- rhombohedral HgSnS2 (R-3m): N12 lowest zone-center optical phonon frequency (negative if imaginary) 16.75 cm^-1
- monoclinic C16H14N4O4 (P21/c): r²SCAN+rVV10 C–H nearest-neighbor distance 1.08 Å, H–O nearest-neighbor distance 1.09 Å, C–N nearest-neighbor distance 1.15 Å, C–O nearest-neighbor distance 1.22 Å, C–C nearest-neighbor distance 1.38 Å
- hexagonal Sr5P3H (P63/mcm): r²SCAN+rVV10 in-plane electron effective mass m*_ab 1.2 m₀, electron effective mass m_e* along the c direction 0.47 m₀
- La4Ge3Si (Pmm2): r²SCAN elastic constant C11 117 GPa, elastic constant C12 49.9 GPa, elastic constant C13 27.5 GPa, elastic constant C22 117 GPa, elastic constant C23 46.5 GPa, elastic constant C33 129 GPa
- tetragonal Al4SrSb2O12 (I4/m): r²SCAN shifted to the HSE06 gap RI (long-wavelength limit) 1.77, optical dielectric constant 3.12, n(589 nm) 1.79, long-wavelength refractive-index anisotropy 0.032, refractive-index anisotropy at 589 nm 0.033, Abbe no. 58
- bismuth(01-12) contact on AlGaN2(100) [wurtzite (11-20)]: r²SCAN+rVV10 with HSE06 band edges (remark: this method failed a lab check: a barrier's change between two metals on one substrate) Schottky barrier to the conduction band 2.04 eV, Schottky barrier to the valence band 2.35 eV
- triclinic Ti3S4F (P1): r²SCAN+rVV10 magnetic moment 0.03 μ_B/atom
- cubic Mg4B6O12Se (I-43m): r²SCAN vibrational free energy F_vib at T = 50 K 109 meV atom⁻¹, vibrational free energy F_vib at T = 100 K 108 meV atom⁻¹, vibrational free energy F_vib at T = 200 K 104 meV atom⁻¹, vibrational free energy F_vib at T = 298 K 94 meV atom⁻¹, vibrational free energy F_vib at T = 600 K 38 meV atom⁻¹, vibrational free energy F_vib at T = 1000 K -86 meV atom⁻¹
- hexagonal AlPt2La (P63/mmc): r²SCAN optical reflectivity R at 450 nm 45 %, optical reflectivity R at 550 nm 38 %, optical reflectivity R at 633 nm 52 %, optical reflectivity R at 650 nm 54 %
- orthorhombic ZnNa2Si2O6 (Fdd2), at a temperature of 600 K: r²SCAN a-axis κ_ph within one 100 nm crystallite 1.7 W m⁻¹ K⁻¹, b-axis lattice thermal conductivity of a single 100 nm grain 1.3 W m⁻¹ K⁻¹, lattice thermal conductivity along the c axis within a single 100 nm grain 1.6 W m⁻¹ K⁻¹
- hexagonal AlAuSr (P-6m2): r²SCAN formation energy per atom -0.63 eV per atom
- tetragonal Pt2GdSi2 (P4/nmm): r²SCAN L* (CIELAB colour) 73, CIELAB red-green coordinate a* 1, b* 9, chroma in the CIE L*a*b* colour space 9
- monoclinic GeS (germanium monosulfide) (P21/m): r²SCAN+rVV10 elastic constant C44 13.4 GPa, elastic constant C55 16.1 GPa, elastic constant C66 48.6 GPa, elastic constant C15 -1.8 GPa, elastic constant C25 4.6 GPa, elastic constant C35 -8.0 GPa
- (001) tetragonal Zr2BiO2 surface (I4/mmm), top layer a half-occupied layer of Bi, then Zr: r²SCAN specific surface energy 0.89 J/m²
- monoclinic PaEuBa2O6 (P21/c): r²SCAN size of the spin moment per europium atom with spin-orbit interaction included 5.93 μ_B, net spin magnetisation including spin-orbit coupling 5.98 μB per formula unit
- ZrAgAl2 (P4/mmm): HSE06 lowest zone-center optical phonon frequency (negative if imaginary) 107.2 cm^-1
- (110) orthorhombic Pd8Fe3 surface (Cmmm): r²SCAN specific surface energy 1.88 J/m²
- (10-14) rhombohedral HfCaAs2 surface (R-3m): r²SCAN electron work function 4.05 eV
- monoclinic Ga3Ni2Sr3 (C2/m): r²SCAN DOS at E_F 0.47 per eV per atom
- tetragonal Mg2SeTe (P4/mmm): WC lowest zone-center optical phonon frequency (negative if imaginary) 40.22 cm^-1
- orthorhombic Al3AgLa2 (Fmmm): r²SCAN absorption cross section per unit volume of a small sphere in water from 400 to 700 nm 21 μm²/μm³, absorption cross section per unit volume of a small sphere in water from 700 to 1350 nm 6.7 μm²/μm³
- AgInGeTe4 (I-4): GGA-PBEsol (remark: doubtful) static dielectric constant κ 15.2
- rhombohedral Co9WTa2 (R3m), (10-10) plane strained biaxially by +0.5%: GGA-PBEsol calculated E_g 0.00 eV
- tetragonal barium tungstate, F at the O position, in the growth limit that most favours this defect: r²SCAN with HSE06 band edges formation energy at the VBM for charge state +1 -2.54 eV, formation energy at the VBM for charge state 0 1.72 eV, formation energy at the VBM for charge state -1 6.70 eV